Computed values

- N4TaY3 (space group Cmmm, no. 65), (201) slab: DFT-PBEsol surface energy 1.2 J m-2
- skutterudite CeOs4P12: DFT (LDA) aggregate shear modulus 128 GPa, orientation-averaged Young's modulus 315 GPa, orientation-averaged Poisson's ratio 0.234, elastic constant C11 375 GPa, elastic constant C12 108 GPa, elastic constant C13 108 GPa
- silicon(IV) oxide (space group C2/c, no. 15): r2SCAN shifted to the HSE06 gap direct absorption onset at α = 1 μm⁻¹ 9.12 eV, computed absorption onset relative to the band gap 1.64 eV, direct absorption onset at α = 10 μm⁻¹ 9.56 eV, direct absorption coefficient at 589 nm 0.00 per μm, ideal PCE at 0.5 μm absorber thickness (direct transitions only) 0.0 %
- calcite-type scandium orthoborate (space group R-3c, no. 167), C replacing O: DFT-HSE06 double acceptor level (-/2-) above Ev 4.61 eV, double acceptor level (-/2-) below Ec 1.69 eV
- Br6EuRb4 (space group R-3c, no. 167): r2SCAN+rVV10 distance to the convex hull 9 meV/atom, crystal binding energy relative to isolated atoms 3.41 eV atom⁻¹, density ρ 3.92 g/cm^3
- FeSTe (space group Pmn21, no. 31), at 300 K: DFT-r2SCAN median mean free path Λ of thermal energy carriers 68 nm, median vg (heat carriers) 3.2 km s⁻¹, median τ of heat-carrying phonons 20 ps
- InLa2Zn (space group P4/mmm, no. 123), neutral vacancy on the In sublattice, 32-atom cell, from the pure elements: MACE-MPA-0 (machine-learned potential) formation energy E_f 1.6 eV
- MgS4W (space group P2/c, no. 13), -1.5% biaxial strain in the (100) plane: PBE0 computed minimum direct energy gap 1.269 eV
- P63/mmc MoS2(0001) on I-42d CuBS2(110): r2SCAN+rVV10 with HSE06 band edges VBO (MoS2 relative to CuBS2) 0.351 eV, CBO (MoS2 relative to CuBS2) -0.939 eV
- As7Ni6 (space group P-6m2, no. 187): DFT-r2SCAN bulk modulus B 135 GPa
- NpO6Rb2Sr2 (space group C2/m, no. 12), 237Np nuclear gamma resonance (NGR) spectrum: DFT-r2SCAN isomer shift at Np nuclei (NpAl2 standard) -60 mm/s
- BiSF (space group P3m1): r2SCAN shifted to the HSE06 gap with spin–orbit coupling index of refraction at 589 nm for light polarized perpendicular to the c-axis 3.32, refractive index along the c axis at 589 nm 3.04
- YbTe (space group Fm-3m): revTPSS elastic constant C33 122 GPa, elastic constant C44 19.6 GPa, elastic constant C66 19.6 GPa
- At4CaSr (space group P2/m, no. 10): r2SCAN+rVV10 electron effective mass m* (in-plane) 0.28 m0, electron DOS effective mass 0.29 m0, conduction band effective density of states Nc at 300 K 4e+18 cm⁻³, energy offset of the second conduction band from the first 0.21 eV, hole mass 0.72 m0, in-plane mh* 1.5 m0
- Mg3PtSc4 (space group P4/mmm, no. 123): DFT-r2SCAN (remark: metallic, and in good metals electrons carry most of the heat) B/G 2.00, speed of sound (longitudinal) 4.93 km s⁻¹, S-wave velocity VS 2.70 km s⁻¹, Debye-averaged speed of sound 3.01 km s⁻¹, Debye characteristic temperature 321 K, minimal lattice thermal conductivity (k_min) 0.74 W m⁻¹ K⁻¹
- C4NbSi2Ta (space group P3m1, no. 156): PET-OMat-S (machine-learned potential) formation energy per atom 0.1 eV atom⁻¹